DFT results

r2SCAN+U gives Fe2ScSnO6 [P1] an energy of formation of -2.3 eV per atom.

DFT-r2SCAN predicts that CoYBC [P4/nmm] has an energy of formation of -0.4 eV per atom.

SOGGA predicts that NiMgGe2 [Cmcm] has an energy of formation of -0.2 eV per atom.

r2SCAN+rVV10 predicts that Zn4CaO5 [Cmc2_1] has an energy of formation of -1.9 eV per atom.

DFT-r2SCAN predicts that Ga2Co2V3 [R-3m] has an energy of formation of -0.2 eV per atom.

DFT-PBEsol gives Ir2TiSc [Cmmm] an energy of formation of -0.9 eV per atom.

r2SCAN+rVV10 gives PuRbSeS [R3m] an energy of formation of -1.9 eV per atom.

DFT-r2SCAN predicts that Pd2YSi2 [I4/mmm] has an energy of formation of -1.0 eV per atom.

DFT-r2SCAN predicts that Zr2Ta4Zn3C3 [C2/c] has an energy of formation of -0.6 eV per atom.

r2SCAN+rVV10 predicts that C10H8ClNO [P-1] has an energy of formation of -0.1 eV per atom.

r2SCAN+rVV10 predicts that CeTl2S3 [C2/m] has an energy of formation of -1.3 eV per atom.

r2SCAN+rVV10 predicts that IrRu11O48 [C2] has an energy of formation of -0.6 eV per atom.

r2SCAN+U predicts that Ba2MnZrO6 [Fm-3m] has an energy of formation of -3.1 eV per atom.

DFT-r2SCAN gives HfBaSe3 [P-1] an energy of formation of -1.9 eV per atom.

DFT-r2SCAN predicts that IrNiGe [Pnma] has an energy of formation of -0.2 eV per atom.

DFT-HSE06 predicts that AlWNbTi [F-43m] (remark: doubtful: it includes the strain energy of another functional's geometry) has an energy of formation of -0.2 eV per atom.

DFT-r2SCAN predicts that AlNiV2 [P4/mmm] has an energy of formation of -0.3 eV per atom.

r2SCANh gives BeZnO2 [I-42d] an energy of formation of -2.3 eV per atom.

DFT-r2SCAN predicts that PtTa [Pmma] has an energy of formation of -0.7 eV per atom.

DFT-r2SCAN predicts that europium(II) tetraborate [Pmn2_1] has an energy of formation of -2.8 eV per atom.

PET-OMat-S (machine-learned potential) gives LaTlSeTe [R3m] an energy of formation of -1.3 eV per atom.

DFT-HSE06 predicts that Cu4AlTa [F-43m] has an energy of formation of 0.1 eV per atom.

DFT-PBEsol gives Cu4AuPd5 [Amm2] an energy of formation of -0.1 eV per atom.

DFT-r2SCAN gives KCsCAs2 [Cm] (1/1 superlattice) an energy of formation of -0.1 eV per atom.